{"compound": "ScSn3Ge4", "space_group": "Pm-3m", "method": "LDA", "cell volume V (8 atoms) [Å³]": 180.5}
{"compound": "Ti2RuAgAl2", "space_group": "P-6m2", "method": "PET-OMAD-S (machine-learned potential)", "cell volume V [Å³]": 91.34, "number of atoms in the cell": 6}
{"compound": "AgAuSe2", "space_group": "P21/c", "method": "r²SCAN", "cell volume V (8 atoms) [Å³]": 183.4}
{"compound": "Mg2CdZnO4", "space_group": "P4mm", "method": "PBE", "cell volume V [Å³]": 88.27, "number of formula units Z": 1}
{"compound": "rhombohedral Ba2BiSbO6", "method": "HSE06", "cell volume V (hexagonal axes, 30 atoms) [Å³]": 468.5}
{"compound": "K2BiNbO6", "space_group": "Fm-3m", "method": "MACE-MPA-0 (machine-learned potential)", "cell volume V (Z = 4) [Å³]": 576.0}
{"compound": "CaAu3", "space_group": "I4/mmm", "method": "PBEsol", "cell volume V (Z = 2) [Å³]": 153.4}
{"compound": "Ba2Ca8ZnCd", "space_group": "I4/mmm", "method": "HSE06", "cell volume V [Å³]": 993.9, "number of formula units Z": 2, "volume per atom [Å³]": 41.41}
{"compound": "SrCo3Si7", "space_group": "R-3c", "method": "r²SCAN", "cell volume V (hexagonal axes) [Å³]": 906.2, "number of formula units Z": 6}
{"compound": "Na3YO3", "space_group": "Pm-3m", "method": "OFR2", "cell volume V (Z = 1) [Å³]": 99.16}
{"compound": "hexagonal Pd2Ge", "space_group": "P-62m", "method": "revTPSS", "cell volume V (Z = 3) [Å³]": 131.7}
{"compound": "ThRhSi3", "space_group": "I4mm", "method": "r²SCAN", "cell volume V [Å³]": 175.7, "number of atoms in the cell": 10}
{"compound": "LaAg2Zn", "space_group": "C2/c", "method": "r²SCAN", "cell volume V (Z = 4) [Å³]": 349.6}
{"compound": "Ag2ZnGeTe4", "space_group": "I-42m", "method": "r2SCAN+rVV10", "cell volume V [Å³]": 481.0, "number of formula units Z": 2}
{"compound": "Zn2TeSe", "space_group": "P-4m2", "method": "Stillinger-Weber (force field)", "cell volume V [Å³]": 204.7, "number of formula units Z": 2}
{"compound": "MgCdTe2", "space_group": "P-4m2", "method": "PBEsol", "cell volume V [Å³]": 135.2, "number of atoms in the cell": 4}